DFT results

Compound & Symmetry & Functional & Remark & Result \\
\hline
monoclinic ZrAg$_{2}$Sr$_{2}$S$_{5}$ & C2/m, no. 12 & DFT-PBEsol & - & cell volume 432.6 Å³; number of formula units Z 2 \\
monoclinic Ac$_{2}$Si$_{2}$S$_{7}$ & P2$_{1}$/c, no. 14 & DFT-r2SCAN & - & cell volume (Z = 4) 1149 Å³ \\
hexagonal HfGaSe$_{3}$ & P6$_{3}$/mmc, no. 194 & r2SCAN+rVV10 & - & cell volume 497.6 Å³; number of formula units Z 4 \\
orthorhombic Cu$_{2}$GeO$_{3}$ & Ama2, no. 40 & DFT-HSE06 & - & cell volume (24 atoms) 478.3 Å³ \\
Zr4W & P-1 & PET-OMat-S (machine-learned potential) & - & cell volume (5 atoms) 108.2 Å³; volume per atom 21.65 Å³ \\
cubic MgMo$_{3}$ & Pm$\bar{3}$n, no. 223 & DFT-HSE06 & - & cell volume (8 atoms) 124.1 Å³ \\
La4Lu3ScO12 & P-1 & PET-OMAD-S+D3(BJ) (machine-learned potential) & - & cell volume 279.6 Å³; number of atoms in the cell 20 \\
tetragonal InZn$_{2}$SrGe & I4mm, no. 107 & DFT-PBEsol & - & cell volume 214.3 Å³; number of formula units Z 2 \\
Cu2ZnSnS4 & I-4 & revPBE+D3 & - & cell volume 308.8 Å³; number of atoms in the cell 16; volume per atom 19.30 Å³ \\
orthorhombic CoFeO$_{4}$ & Imm2, no. 44 & DFT-HSE06 & doubtful & cell volume 204.9 Å³; number of formula units Z 4; volume per atom 8.536 Å³ \\
orthorhombic Ca$_{6}$Si$_{2}$Sb & Immm, no. 71 & DFT-r2SCAN & - & cell volume 1058 Å³; number of atoms in the cell 36 \\
monoclinic ordered Sn$_{0.25}$Ge$_{0.75}$Se & Pm, no. 6 & DFT (LDA) & - & cell volume (8 atoms) 182.8 Å³ \\
orthorhombic tellurium dioxide & P2$_{1}$2$_{1}$2$_{1}$, no. 19 & r2SCAN+D4 & - & cell volume (Z = 4) 184.3 Å³ \\
hexagonal tin dioxide & P6$_{2}$22, no. 180 & MACE-MPA-0 (machine-learned potential) & - & cell volume 206.6 Å³; number of formula units Z 3 \\
trigonal BaAg$_{2}$MnAs$_{2}$O$_{8}$ & P$\bar{3}$, no. 147 & r2SCAN+rVV10 & - & cell volume 191.5 Å³; number of atoms in the cell 14; volume per atom 13.68 Å³ \\
orthorhombic GaPd$_{2}$Y$_{6}$ & Immm, no. 71 & DFT-r2SCAN & - & cell volume (Z = 4) 943.9 Å³ \\